Simulation summary

formula  symmetry  method  result
Al2GaNP2  Imm2  PBEsol  conventional cell volume (Z = 2) 200.4 Å³; volume per atom 16.70 Å³
Cr3NbTi2Ge3  Amm2  r2SCAN  conventional cell volume (18 atoms) 273.8 Å³; volume per atom 15.21 Å³
Mo2Ba5N7  P-1  r2SCAN  conventional cell volume 570.9 Å³; number of atoms in the cell 28
Zn2MgO3  I-4m2  rigid-ion Morse (force field)  conventional cell volume 141.7 Å³; number of formula units Z 2; volume per atom 11.81 Å³
VGaS2  P-6m2  r2SCAN  conventional cell volume (4 atoms) 69.20 Å³
Cu7Pt4Co  P2/m  MACE-MPA-0 (machine-learned potential)  conventional cell volume (Z = 1) 159.7 Å³
tetragonal BaO2  I4/mmm  r2SCAN  conventional cell volume (Z = 2) 99.54 Å³; volume per atom 16.59 Å³
Pt2Y  Fd-3m  PET-MAD-S 1.6 (machine-learned potential)  conventional cell volume 445.7 Å³; number of formula units Z 8
AlCu2Ni  F-43m  r²SCAN+rVV10  conventional cell volume 184.8 Å³; number of atoms in the cell 16; volume per atom 11.55 Å³
AlCoMoTi  Pmmm  WC  conventional cell volume 54.70 Å³; number of formula units Z 1
Ba4LiSbSe3  P63/mmc  r2SCAN  conventional cell volume 633.4 Å³; number of formula units Z 2
NiWO4  P21/c  r2SCAN  conventional cell volume (12 atoms) 129.5 Å³; volume per atom 10.79 Å³
Mo4WNb5  P4/mmm  r2SCAN  conventional cell volume 167.1 Å³; number of formula units Z 1
Bi7La3  Cmmm  PET-MAD-S 1.6 (machine-learned potential)  conventional cell volume (20 atoms) 636.7 Å³
Zn2GeSe4  I-42m  r²SCAN+rVV10  conventional cell volume (Z = 2) 335.7 Å³
Co6Mn2TiSi3  Immm  r2SCAN  conventional cell volume 267.8 Å³; number of formula units Z 2